Within PBEsol+DMFT, CrPt4AuP [No. 123] is found to have a largest lasting magnetic moment of any d shell in the paramagnetic regime of 4.154 Bohr magnetons and a maximum instantaneous local moment of a d shell of 4.268 Bohr magnetons.

Within PBEsol+DMFT, TiTa4Fe5 [No. 123] (+1.2% (001) biaxial strain) is found to have a largest lasting magnetic moment of any d shell in the paramagnetic regime of 0.906 Bohr magnetons, a maximum instantaneous local moment of a d shell of 1.858 Bohr magnetons and a m*/m_band of 2.026.

Hf3NbN3 [R3m] was studied in PBEsol+DMFT, where its largest lasting magnetic moment of any d shell in the paramagnetic regime equals 0.008 Bohr magnetons, its maximum instantaneous local moment of a d shell equals 1.600 Bohr magnetons and its m*/m_band equals 1.030.

Within PBEsol+DMFT, Zr3NiN [No. 63] is found to have a largest lasting magnetic moment of any d shell in the paramagnetic regime of 0.045 Bohr magnetons, a maximum instantaneous local moment of a d shell of 1.057 Bohr magnetons and a m*/m_band of 1.069.